{"formula": "cubic Rh7Bi intermetallic", "sg": "#225", "xc": "r2SCAN meta-GGA", "elastic stiffness C11 [GPa]": 344, "elastic stiffness C12 [GPa]": 184, "elastic stiffness C44 [GPa]": 143}
{"formula": "rhombohedral cadmium tin fluoride (CdSnF6)", "sg": "#148", "xc": "r2SCAN meta-GGA", "elastic stiffness C15 [GPa]": -7.4}
{"formula": "C6H20FeN14O8", "sg": "P-1", "xc": "r2SCAN+rVV10", "elastic stiffness C11 [GPa]": 23.8, "elastic stiffness C12 [GPa]": 9.4, "elastic stiffness C13 [GPa]": 13.7, "elastic stiffness C22 [GPa]": 35.2, "elastic stiffness C23 [GPa]": 24.2, "elastic stiffness C33 [GPa]": 112}
{"formula": "monoclinic CaGe2VO7", "sg": "#5", "xc": "r2SCAN+U", "elastic stiffness C46 [GPa]": 19.4}